First-principles data

Calculations on Sn3ScLu2O6 (C2/m) with SevenNet-l3i5 (machine-learned potential) yield a unit cell volume of 384.4 Å³ and a number of atoms in the cell of 24.
Calculations on Al6PdLa2Si4 (R-3m) with r2SCAN yield a unit cell volume (hexagonal axes, Z = 3) of 807.7 Å³ and a volume per atom of 20.71 Å³.
With r2SCAN, we obtain for spinel V2MnO4 a unit cell volume (Z = 8) of 607.6 Å³ and a volume per atom of 10.85 Å³.
Calculations on palladium phosphide sulfide (Pbcn) with HSE06+D3 yield a unit cell volume of 414.0 Å³ and a number of atoms in the cell of 24.
With HSE06, we obtain for barium azide (I4/mmm) a unit cell volume of 257.5 Å³, a number of formula units Z of 2 and a volume per atom of 18.39 Å³.
With MACE-MPA-0 (machine-learned potential), we obtain for GaInAl2S6 (P-6m2) a unit cell volume of 209.5 Å³, a number of atoms in the cell of 10 and a volume per atom of 20.95 Å³.
With PBEsol, we obtain for Al2Cu12MgLi (Imm2) a unit cell volume (Z = 2) of 388.9 Å³.
With r2SCAN, we obtain for aluminum (P6/mmm) a unit cell volume (3 atoms) of 49.47 Å³.
Calculations on K2PbHfTe4 (P2/m) with PBEsol yield a unit cell volume of 272.4 Å³ and a number of atoms in the cell of 8.
Calculations on AlCuRhHf (F-43m) with HSE06 yield a unit cell volume of 243.9 Å³, a number of atoms in the cell of 16 and a volume per atom of 15.24 Å³.
With r2SCAN, we obtain for Zn8Y (I4/mmm) a unit cell volume of 290.2 Å³ and a number of formula units Z of 2.
With r2SCAN+rVV10, we obtain for AgNO2 (Imm2) a unit cell volume of 102.4 Å³ and a number of formula units Z of 2.
Calculations on PdSr2MgO5 (Immm) with PBEsol yield a unit cell volume of 249.7 Å³ and a number of formula units Z of 2.
With HSE06, we obtain for Cu2PbCaAs2F2 (Imma) a unit cell volume of 567.2 Å³ and a number of atoms in the cell of 32.
With r2SCAN, we obtain for RbTl(BH4)2 (R-3m) a unit cell volume (hexagonal axes, 36 atoms) of 481.3 Å³.
Calculations on Co2EuSi2 (I4/mmm) with PBE yield a unit cell volume (10 atoms) of 153.8 Å³.